Computed values

| compound | symmetry | theory | magnetic moment [μB per formula unit] |
|---|---|---|---|
| Ta5Ru | C2/m, No. 12 | r2SCAN | 0.00 |